Computed values

Q: What does r²SCAN give for InO4Pa [P2/c, No. 13]?
A: The unit-cell volume (Z = 2) is 154.1 Å³ and the volume per atom is 12.84 Å³.